Calculated properties

Calculations on Sr2Ni3Al9 (C2/c, no. 15) with r2SCAN yield a field gradient Vzz (Sr) of 0.66 ×10²¹ V/m², a field gradient's asymmetry (Sr) of 0.68, a quadrupole coupling size (Sr) of 4.86 MHz and a highest NQR line (Sr) of 0.780 MHz.